Q: What does HSE give for Al$_2$As$_5$Ga$_2$In (I$\bar{4}$m2, no. 119) (ε_[110] = +1.5%, uniaxial)?
A: The lowest optical phonon at the zone centre (negative if imaginary) is 55.38 cm⁻¹.

Task: estimate the r²SCAN result for Be$_2$HgS$_4$Zn (R3m, no. 160).
Answer: lowest optical phonon at the zone centre (negative if imaginary) 31.17 cm⁻¹, mean electronic relative permittivity 5.892 and long-wavelength refractive index (mean over directions) 2.427

Task: estimate the PET-MAD-S 1.6 (machine-learned potential) result for BaPdSb$_2$ (Cmcm, no. 63).
Answer: lowest optical phonon at the zone centre (negative if imaginary) 42.22 cm⁻¹

Q: What does HSE give for As$_3$Ga$_4$InP$_2$ (R3m, no. 160) (-1.2% biaxial strain parallel to (0001))?
A: The lowest optical phonon at the zone centre (negative if imaginary) is 44.18 cm⁻¹.

Task: estimate the r2SCAN+D3(BJ) result for F (I4/m, no. 87) (0.5 GPa).
Answer: lowest optical phonon at the zone centre (negative if imaginary) -76.64 cm⁻¹

Task: estimate the GGA-PBEsol result for TiGeO4 (I-4m2) (-1% biaxial strain in the (001) plane).
Answer: lowest optical phonon at the zone centre (negative if imaginary) 192.8 cm⁻¹, mean lattice thermal conductivity at 300 K 19.29 W/(m K), lattice thermal conductivity across the c axis at 300 K 22.09 W/(m K), lattice thermal conductivity along the c axis at 300 K 13.68 W/(m K) and mean lattice thermal conductivity at 300 K with a single isotope of each element 19.59 W/(m K)

Task: estimate the PET-OMAD-S (machine-learned potential) result for A15 V3Ir (Pm-3n) (+3.6% biaxial strain in the (111) plane).
Answer: lowest optical phonon at the zone centre (negative if imaginary) 122.1 cm⁻¹

Q: What does DFT-LDA give for ordered SnS$_{0.5}$Se$_{1.5}$ (C2, no. 5) (remark: doubtful: it relaxed to a cell whose proportions differ from the given one's by over 8%)?
A: The lowest optical phonon at the zone centre (negative if imaginary) is 26.86 cm⁻¹.

Task: estimate the PET-MAD-S 1.6 (machine-learned potential) result for MnNiTaTi (F$\bar{4}$3m, no. 216) (-0.5% biaxial strain parallel to (001)).
Answer: lowest optical phonon at the zone centre (negative if imaginary) 76.66 cm⁻¹

Task: estimate the GGA-PBEsol result for Cu$_2$Pd (C2/m, no. 12).
Answer: lowest optical phonon at the zone centre (negative if imaginary) 110.6 cm⁻¹

Q: What does PET-OMat-S (machine-learned potential) give for arsenopyrite-type AsFeTe ([010] axis strained by -3%, remaining dimensions unchanged)?
A: The lowest optical phonon at the zone centre (negative if imaginary) is 100.2 cm⁻¹.

Task: estimate the HSE result for ordered Ta$_{0.5}$Nb$_{0.5}$W$_2$ (P$\bar{3}$m1, no. 164).
Answer: lowest optical phonon at the zone centre (negative if imaginary) 153.6 cm⁻¹

Q: What does GGA-PBEsol give for Lu$_2$Se$_3$ (P$\bar{3}$m1, no. 164)?
A: The lowest optical phonon at the zone centre (negative if imaginary) is 42.73 cm⁻¹, the mean electronic relative permittivity is 7.177, the long-wavelength refractive index (mean over directions) is 2.679 and the birefringence (extraordinary less ordinary index) is -0.538.

Q: What does HSE03 give for Cd$_2$GaLiS$_4$ (I$\bar{4}$2m, no. 121) (+1.5% biaxial strain parallel to (001))?
A: The lowest optical phonon at the zone centre (negative if imaginary) is 68.46 cm⁻¹.

Task: estimate the r²SCAN result for M'-YTaO4 (P2/c) (+4.5% shear strain between [010] and [100]).
Answer: lowest optical phonon at the zone centre (negative if imaginary) 115.7 cm⁻¹

Task: estimate the HSE result for IrNiSi$_2$ (Pmm2, no. 25).
Answer: lowest optical phonon at the zone centre (negative if imaginary) 131.6 cm⁻¹

Task: estimate the Stillinger-Weber (force field) result for S$_6$SeTeZn$_8$ (Pm, no. 6).
Answer: lowest optical phonon at the zone centre (negative if imaginary) 82.74 cm⁻¹

Task: estimate the GGA-PBEsol result for CuScTi$_4$ (P4/mmm, no. 123).
Answer: lowest optical phonon at the zone centre (negative if imaginary) 90.54 cm⁻¹, resistivity from phonons at 300 K (in the basal plane) 65.52 μΩ cm, resistivity from phonons at 300 K (along c) 93.86 μΩ cm, electron-phonon coupling constant λ 0.717 and electrons' mean free path at 300 K 2.656 nm

Task: estimate the PET-OMAD-S (machine-learned potential) result for AgCs$_3$K$_2$Sb$_2$ (R$\bar{3}$m, no. 166) (-1.5% biaxial strain parallel to (0001)).
Answer: lowest optical phonon at the zone centre (negative if imaginary) 38.84 cm⁻¹

Task: estimate the GGA-PBEsol result for AuCuGa$_2$O$_4$ (P$\bar{6}$m2, no. 187) (4 GPa).
Answer: lowest optical phonon at the zone centre (negative if imaginary) 47.28 cm⁻¹

Q: What does GGA-PBEsol give for NbPt (P4/nmm, no. 129)?
A: The lowest optical phonon at the zone centre (negative if imaginary) is 73.75 cm⁻¹, the resistivity from phonons at 300 K (in the basal plane) is 12.21 μΩ cm, the resistivity from phonons at 300 K (along c) is 21.37 μΩ cm, the electron-phonon coupling constant λ is 0.387 and the electrons' mean free path at 300 K is 7.828 nm.

Task: estimate the DFT-LDA result for GaNbOsSr (F$\bar{4}$3m, no. 216).
Answer: lowest optical phonon at the zone centre (negative if imaginary) 126.2 cm⁻¹

Q: What does GGA-PBEsol give for Ca$_2$MoO$_5$ (C2, no. 5)?
A: The lowest optical phonon at the zone centre (negative if imaginary) is 160.7 cm⁻¹.

Q: What does r²SCAN give for MgHgSn2As3P (P1)?
A: The lowest optical phonon at the zone centre (negative if imaginary) is 40.28 cm⁻¹.